Computed values

When a β-Al₁.₅In₀.₂₅Ga₀.₂₅O₃/β-(AlₓGa₁₋ₓ)₂O₃ (x = 0.375) heterostructure (substrate: β-Al₁.₅In₀.₂₅Ga₀.₂₅O₃(010)) is calculated with a dielectric-dependent hybrid + SOC (remark: this method failed a lab check: barrier for holes), the valence-band edge of β-Al₁.₅In₀.₂₅Ga₀.₂₅O₃ above that of β-Al₀.₇₅Ga₁.₂₅O₃ is -0.215 eV.
When hexagonal Y₃O₂ (space group No. 194) is calculated with r2SCAN meta-GGA, the ω_max(Γ) without LO-TO splitting is 439 1/cm.
When Nb14AlSn (space group P4/mmm) is calculated with r2SCAN meta-GGA, the width of the hyperbolic frequency range is 0.00 eV and the mean imaginary dielectric constant ε₂ due to interband transitions at wavelengths of 800 to 2500 nm is 52.
When monoclinic Al₂NiCoTi (space group No. 6) (1 + 1 superlattice) is calculated with DFT (PBEsol), the ΔH_f is -0.23 eV/atom.
We ran r2SCAN+rVV10 on ZnTe2 (space group Pa-3) and found that its crystal density is 6.66 g/cm3, its E_hull (compound itself excluded from the hull) is 128 meV per atom and its cohesive energy is 2.46 eV/atom.
We ran r2SCAN meta-GGA on the (010) surface plane of orthorhombic Sc₄P₃S (space group No. 65) (terminated by Sc₂PS over Sc₂P₂) and found that its E_vac − E_F is 3.31 eV.
We ran DFT (PBEsol) on Mg2AuAlTe4 (space group I-42m) and found that its lowest Γ-point phonon frequency excluding acoustic modes (imaginary reported as negative) is 27.30 1/cm.
When trigonal VCrKCl₆ (space group No. 163) is calculated with HSE06 hybrid DFT, the calculated band gap is 1.99 eV.
We ran r2SCAN meta-GGA on monoclinic ZnSc₅ (space group No. 12) and found that its ω_p is 1.82 eV, its √⟨v_F²⟩ is 1.75 ×10⁵ m/s, its electrical resistivity times electron MFP is 28.6 ×10⁻¹⁶ Ω m², its lowest Drude plasma frequency is 1.09 eV, its largest principal value of ω_p is 2.34 eV and its resistivity scaling figure of merit ρλ for the best axis is 18.5 ×10⁻¹⁶ Ω m².
When conduction electrons in orthorhombic Sn₂CaO₅ (space group No. 63) is calculated with HSE06 + SOC, the 600 K Seebeck coefficient when doped to 1e+18 carriers per cubic centimeter is -430 uV/K, the 600 K Seebeck coefficient when doped to 1e+19 carriers per cubic centimeter is -238 uV/K and the 600 K Seebeck coefficient when doped to 1e+20 carriers per cubic centimeter is -84 uV/K.
We ran r2SCAN shifted to the HSE06 gap on monoclinic LiBS₂O₈ (space group No. 7) and found that its long-wavelength refractive index is 1.52, its ion-clamped dielectric constant is 2.31, its index of refraction n for 589 nm light is 1.53, its long-wavelength refractive-index anisotropy is 0.006, its birefringence at a wavelength of 589 nm is 0.006 and its Abbe's number is 88.
We ran r2SCAN+U on TlCuO (space group I4/m) and found that its bulk modulus is 24 GPa.
We ran r2SCAN meta-GGA on NiCu2Zn (space group P4/mmm) and found that its phonon contribution to the Helmholtz free energy (T = 50 K) is 33 meV per atom, its phonon contribution to the Helmholtz free energy (T = 100 K) is 30 meV per atom, its phonon contribution to the Helmholtz free energy (T = 200 K) is 14 meV per atom, its phonon contribution to the Helmholtz free energy (T = 298 K) is -13 meV per atom, its phonon contribution to the Helmholtz free energy (T = 600 K) is -139 meV per atom and its phonon contribution to the Helmholtz free energy (T = 1000 K) is -364 meV per atom.
We ran HSE06 hybrid DFT on Zr substituting for Ta (next to 3 Nb and 5 W) in Ta3NbW8 (space group P3m1) (1 in 12) and found that its substitution energy is 1.00 eV.
When a-Al-La-B-Si-O-N (cation ratio Al:La:B:Si = 48:23:16:13, N/(N+O) = 0.31) is calculated with r2SCAN meta-GGA (remark: a learned potential made the glass), the static dielectric constant is 12.238.
When hole-type charge carriers in orthorhombic MoCaSr₂O₆ (space group No. 59) is calculated with HSE06 + SOC, the 600 K Seebeck coefficient when doped to 1e+18 carriers per cubic centimeter is 744 uV/K, the 600 K Seebeck coefficient when doped to 1e+19 carriers per cubic centimeter is 546 uV/K, the 600 K Seebeck coefficient when doped to 1e+20 carriers per cubic centimeter is 350 uV/K and the 600 K Seebeck coefficient when doped to 1e+21 carriers per cubic centimeter is 171 uV/K.